{"compound": "SrPt4As6", "space_group": "C2/c", "system": "electrons", "method": "r2SCAN + SOC", "remark": "The undoped crystal's own electrons and holes change the coefficient by 10 μV/K or more up to 10¹⁹ per cm³ at 600 K and up to 10¹⁹ at 900 K, and the second set's often at heavier doping and lower temperature too. Those values hang on the gap, and on giving electrons and holes the same relaxation time. r2SCAN usually makes a gap too narrow. HSE06 gives these bands a gap of 0.49 eV", "Seebeck coefficient at 900 K (doping 1e+18 per cm³) [μV/K]": -71, "Seebeck coefficient at 900 K (doping 1e+19 per cm³) [μV/K]": -141, "Seebeck coefficient at 900 K (doping 1e+20 per cm³) [μV/K]": -181, "Seebeck coefficient at 900 K (doping 1e+21 per cm³) [μV/K]": -59}
{"compound": "Cr3Al2B2", "space_group": "Cmmm", "system": "-1% biaxial strain in the (001) plane", "method": "PBEsol+DMFT", "remark": "not the ground state", "largest lasting moment of a d shell in the paramagnet [μB]": 2.445, "largest instantaneous moment of a d shell [μB]": 2.929}